Simulation summary

Task: estimate the r²SCAN+rVV10 result for BaCaAg₂As₂ (barium calcium silver arsenide) [P3̄m1, no. 164] (at 300 K).
Answer: median mean free path of heat-carrying phonons 16 nm, median phonon group velocity (heat-carrying modes) 2.0 km s⁻¹ and median τ_ph (heat carriers) 7.3 ps

Q: What does r²SCAN+rVV10 give for PtSeS [P21/m] (at 300 K)?
A: The median mean free path of heat-carrying phonons is 130 nm, the median phonon group velocity (heat-carrying modes) is 2.7 km s⁻¹ and the median τ_ph (heat carriers) is 36 ps.

Q: What does r2SCAN meta-GGA give for Ca₃Al₂P₄ (calcium aluminum phosphide) [C2/c, no. 15] (at 600 K)?
A: The median mean free path of heat-carrying phonons is 8.8 nm, the median phonon group velocity (heat-carrying modes) is 3.5 km s⁻¹ and the median τ_ph (heat carriers) is 2.3 ps.

Task: estimate the r2SCAN meta-GGA result for copper bismuth oxide [I4cm, no. 108] (at 600 K).
Answer: median mean free path of heat-carrying phonons 19 nm, median phonon group velocity (heat-carrying modes) 2.1 km s⁻¹ and median τ_ph (heat carriers) 9.4 ps

Q: What does r²SCAN+U+rVV10 give for molybdenum triiodide [P6₃/mcm, no. 193] (at 300 K)?
A: The median mean free path of heat-carrying phonons is 25 nm, the median phonon group velocity (heat-carrying modes) is 1.9 km s⁻¹ and the median τ_ph (heat carriers) is 13 ps.

Q: What does r²SCAN+rVV10 give for Tl₃Ca₂USe₆ (thallium calcium uranium selenide) [C2/m, no. 12] (at 300 K)?
A: The median mean free path of heat-carrying phonons is 32 nm, the median phonon group velocity (heat-carrying modes) is 1.5 km s⁻¹ and the median τ_ph (heat carriers) is 16 ps.

Task: estimate the r2SCAN meta-GGA result for MnSc₂ZrS₆ (manganese scandium zirconium sulfide) [R3, no. 146] (at 600 K).
Answer: median mean free path of heat-carrying phonons 13 nm, median phonon group velocity (heat-carrying modes) 2.8 km s⁻¹ and median τ_ph (heat carriers) 3.7 ps

Task: estimate the r2SCAN meta-GGA result for BiAl₂S₄ (bismuth aluminum sulfide) [P4/nnc, no. 126] (at 600 K).
Answer: median mean free path of heat-carrying phonons 28 nm, median phonon group velocity (heat-carrying modes) 2.1 km s⁻¹ and median τ_ph (heat carriers) 17 ps

Task: estimate the r2SCAN meta-GGA result for Y₃O₂(SeO₃)₂Cl [Pnma, no. 62] (at 300 K).
Answer: median mean free path of heat-carrying phonons 16 nm, median phonon group velocity (heat-carrying modes) 2.3 km s⁻¹ and median τ_ph (heat carriers) 7.0 ps

Q: What does r2SCAN meta-GGA give for sodium orthoborate [P2₁/c, no. 14] (at 300 K)?
A: The median mean free path of heat-carrying phonons is 6.5 nm, the median phonon group velocity (heat-carrying modes) is 2.8 km s⁻¹ and the median τ_ph (heat carriers) is 2.5 ps.

Q: What does r2SCAN meta-GGA give for Dy2Be2GeO7 [P-421m] (at 600 K)?
A: The median mean free path of heat-carrying phonons is 38 nm, the median phonon group velocity (heat-carrying modes) is 3.3 km s⁻¹ and the median τ_ph (heat carriers) is 8.3 ps.

Q: What does r²SCAN+rVV10 give for YbOCl [R-3m] (at 600 K)?
A: The median mean free path of heat-carrying phonons is 22 nm, the median phonon group velocity (heat-carrying modes) is 2.4 km s⁻¹ and the median τ_ph (heat carriers) is 8.8 ps.

Q: What does r2SCAN meta-GGA give for the Sc-Nb-Co-Bi compound ScNbCo₂Bi₂ [Pmn2₁, no. 31] (at 600 K)?
A: The median mean free path of heat-carrying phonons is 32 nm, the median phonon group velocity (heat-carrying modes) is 2.3 km s⁻¹ and the median τ_ph (heat carriers) is 12 ps.

Q: What does r2SCAN meta-GGA give for titanium dioxide-B (at 300 K)?
A: The median mean free path of heat-carrying phonons is 44 nm, the median phonon group velocity (heat-carrying modes) is 3.8 km s⁻¹ and the median τ_ph (heat carriers) is 8.7 ps.

Q: What does r2SCAN meta-GGA give for Ca₄SiP₄ [P4₂/nmc, no. 137] (at 600 K)?
A: The median mean free path of heat-carrying phonons is 20 nm, the median phonon group velocity (heat-carrying modes) is 3.6 km s⁻¹ and the median τ_ph (heat carriers) is 4.7 ps.

Q: What does r²SCAN+U give for GaCrSnO₆ (gallium chromium tin oxide) [P4₂nm, no. 102] (at 600 K)?
A: The median mean free path of heat-carrying phonons is 4.6 nm, the median phonon group velocity (heat-carrying modes) is 3.6 km s⁻¹ and the median τ_ph (heat carriers) is 1.5 ps.

Q: What does r²SCAN+rVV10 give for BaSrMgTe₃ (barium strontium magnesium telluride) [Pnma, no. 62] (at 300 K)?
A: The median mean free path of heat-carrying phonons is 13 nm, the median phonon group velocity (heat-carrying modes) is 1.6 km s⁻¹ and the median τ_ph (heat carriers) is 7.5 ps.

Task: estimate the r2SCAN meta-GGA result for pyrite platinum diphosphide (at 300 K).
Answer: median mean free path of heat-carrying phonons 250 nm, median phonon group velocity (heat-carrying modes) 3.2 km s⁻¹ and median τ_ph (heat carriers) 81 ps

Task: estimate the r2SCAN meta-GGA result for MgCdS2 [Cm] (at 300 K).
Answer: median mean free path of heat-carrying phonons 130 nm, median phonon group velocity (heat-carrying modes) 2.4 km s⁻¹ and median τ_ph (heat carriers) 58 ps

Q: What does r2SCAN meta-GGA give for Sr₃Ga₃Ge₂SbO₁₄ [P321, no. 150] (at 300 K)?
A: The median mean free path of heat-carrying phonons is 11 nm, the median phonon group velocity (heat-carrying modes) is 2.5 km s⁻¹ and the median τ_ph (heat carriers) is 4.0 ps.

Task: estimate the r²SCAN+rVV10 result for VMo3Se8 [P-6m2] (at 600 K).
Answer: median mean free path of heat-carrying phonons 50 nm, median phonon group velocity (heat-carrying modes) 2.8 km s⁻¹ and median τ_ph (heat carriers) 12 ps

Q: What does r²SCAN+U give for FeGeMoO₆ [P4₂nm, no. 102] (at 600 K)?
A: The median mean free path of heat-carrying phonons is 20 nm, the median phonon group velocity (heat-carrying modes) is 4.1 km s⁻¹ and the median τ_ph (heat carriers) is 4.0 ps.

Task: estimate the r2SCAN meta-GGA result for ScCrN₂ (scandium chromium nitride) [R3̄m, no. 166] (at 300 K).
Answer: median mean free path of heat-carrying phonons 95 nm, median phonon group velocity (heat-carrying modes) 5.2 km s⁻¹ and median τ_ph (heat carriers) 16 ps

Q: What does r2SCAN meta-GGA give for K₃PuO₄(OH)₂·2H₂O [P2₁/c, no. 14] (at 300 K)?
A: The median mean free path of heat-carrying phonons is 8.6 nm and the median phonon group velocity (heat-carrying modes) is 1.8 km s⁻¹.

Task: estimate the r2SCAN meta-GGA result for Sr₂NbN₃ (strontium niobium nitride) [C2/c, no. 15] (at 300 K).
Answer: median mean free path of heat-carrying phonons 18 nm, median phonon group velocity (heat-carrying modes) 2.5 km s⁻¹ and median τ_ph (heat carriers) 6.8 ps

Task: estimate the r2SCAN meta-GGA result for SrVO₂(PO₄) [P2₁/c, no. 14] (at 600 K).
Answer: median mean free path of heat-carrying phonons 6.8 nm, median phonon group velocity (heat-carrying modes) 2.6 km s⁻¹ and median τ_ph (heat carriers) 2.4 ps

Q: What does r²SCAN+rVV10 give for LiAlP₂S₆ [C2/c, no. 15] (at 600 K)?
A: The median mean free path of heat-carrying phonons is 15 nm, the median phonon group velocity (heat-carrying modes) is 2.9 km s⁻¹ and the median τ_ph (heat carriers) is 4.3 ps.

Q: What does r²SCAN+rVV10 give for MnGa2Te3S [P1] (at 600 K)?
A: The median mean free path of heat-carrying phonons is 43 nm, the median phonon group velocity (heat-carrying modes) is 1.9 km s⁻¹ and the median τ_ph (heat carriers) is 20 ps.

Task: estimate the r2SCAN meta-GGA result for CuMnCrS₄ (copper manganese chromium sulfide) [Imma, no. 74] (at 600 K).
Answer: median mean free path of heat-carrying phonons 72 nm, median phonon group velocity (heat-carrying modes) 3.1 km s⁻¹ and median τ_ph (heat carriers) 19 ps

Q: What does r2SCAN meta-GGA give for SrHf(BO₃)₂ [R3̄, no. 148] (at 300 K)?
A: The median mean free path of heat-carrying phonons is 23 nm, the median phonon group velocity (heat-carrying modes) is 2.6 km s⁻¹ and the median τ_ph (heat carriers) is 7.0 ps.

Q: What does r²SCAN+rVV10 give for Sr₂MnHfSe₅ (strontium manganese hafnium selenide) [Cmc2₁, no. 36] (at 600 K)?
A: The median mean free path of heat-carrying phonons is 6.5 nm, the median phonon group velocity (heat-carrying modes) is 1.7 km s⁻¹ and the median τ_ph (heat carriers) is 3.6 ps.

Task: estimate the r2SCAN meta-GGA result for Ca₂MgMnSe₄ (calcium magnesium manganese selenide) [P2/m, no. 10] (at 600 K).
Answer: median mean free path of heat-carrying phonons 6.5 nm, median phonon group velocity (heat-carrying modes) 2.4 km s⁻¹ and median τ_ph (heat carriers) 2.5 ps